compound & space group & method & result \\
\hline
Gd-Rh-Al compound GdRhAl & Pnma & PBE & net moment per formula unit 0.00 μB \\
chalcopyrite ZnGeAs2 & I-42d & r2SCAN+rVV10 & total spin moment 0.00 μB per formula unit \\